DFT (PBEsol) run on MnCr3Al4B4 in Cm finished: unit cell volume = 269.3 Å³, number of atoms in the cell = 24, volume per atom = 11.22 Å³
PET-OMat-S (machine-learned potential) run on Pb2InYO7 in Imma finished: unit cell volume (Z = 4) = 616.0 Å³
r²SCAN+U run on MgV4O10 in P-1 finished: unit cell volume = 182.0 Å³, number of formula units Z = 1, volume per atom = 12.13 Å³
rigid-ion Morse (force field) run on orthorhombic perovskite SnSrO3 in Pnma finished: unit cell volume = 267.1 Å³, number of formula units Z = 4
DFT (r2SCAN) run on θ-CuAl2 in I4/mcm finished: unit cell volume (Z = 4) = 172.8 Å³
DFT (PBEsol) run on Pb4Sb2O in I4/mmm finished: unit cell volume = 386.3 Å³, number of formula units Z = 2
r²SCAN+D4 run on UPtO4 in C2/m finished: unit cell volume = 177.0 Å³, number of formula units Z = 2, volume per atom = 14.75 Å³
DFT (LDA) run on Rb2TeBr2Cl2I2 in C2/m finished: unit cell volume (18 atoms) = 567.6 Å³
BEEF-vdW run on PtTiSi in Pnma finished: unit cell volume = 180.4 Å³, number of atoms in the cell = 12, volume per atom = 15.03 Å³
r²SCAN+rVV10 run on nevskite (BiSe) in P-3m1 finished: unit cell volume = 360.6 Å³, number of formula units Z = 6
DFT (r2SCAN) run on ReK3TeO8 in R3m finished: unit cell volume (hexagonal axes, Z = 3) = 680.5 Å³
hybrid DFT (HSE06) run on InTi3 in I4/mmm finished: unit cell volume (Z = 2) = 143.1 Å³
r²SCAN+rVV10 run on ilmenite-type ZnSiO3 finished: unit cell volume (hexagonal axes, Z = 6) = 266.9 Å³
r²SCAN+rVV10 run on KFrTe2 in P-62m finished: unit cell volume (12 atoms) = 598.2 Å³
DFT (r2SCAN) run on WTiAs4 in Cm finished: unit cell volume (12 atoms) = 207.1 Å³
DFT (r2SCAN) run on SnBaN2 in P4/nmm finished: unit cell volume = 143.0 Å³, number of atoms in the cell = 8
DFT (r2SCAN) run on In2SiO3 in C2/m finished: unit cell volume (Z = 8) = 969.6 Å³, volume per atom = 20.20 Å³
r²SCAN+rVV10 run on BiYO in I4/mmm finished: unit cell volume (12 atoms) = 258.7 Å³, volume per atom = 21.56 Å³
DFT (PBEsol) run on ScAlBN3 in P3m1 finished: unit cell volume (Z = 1) = 60.68 Å³, volume per atom = 10.11 Å³
r²SCAN+rVV10 run on TaSi38BC40 in Pmm2 finished: unit cell volume = 824.8 Å³, number of atoms in the cell = 80
rigid-ion Morse (force field) run on ZrSi3O8 in C2/m finished: unit cell volume (Z = 2) = 224.7 Å³, volume per atom = 9.361 Å³
MACE-MPA-0 (machine-learned potential) run on GeSiO4 in Cmmm finished: unit cell volume = 106.4 Å³, number of formula units Z = 2
DFT (r2SCAN) run on BiSn2Au2Ag8Sb3 in Fmm2 finished: unit cell volume (64 atoms) = 1341 Å³
Tersoff (force field) run on Si finished: unit cell volume (8 atoms) = 160.3 Å³